Simulation summary

Pd5Cu (P4/mmm) | r²SCAN | cell volume per atom 14 Å³/atom
V-Mn-Ru-Ga compound VMnRuGa (F$\bar{4}$3m) | r²SCAN | cell volume per atom 13 Å³/atom
Cu$_2$GeTeSe$_2$ (Cmc2$_1$) | PBEsol | cell volume per atom 23 Å³/atom
Sr$_2$TiPbO$_6$ (strontium titanium lead oxide) (R$\bar{3}$) | SevenNet-0 (machine-learned potential) | cell volume per atom 14 Å³/atom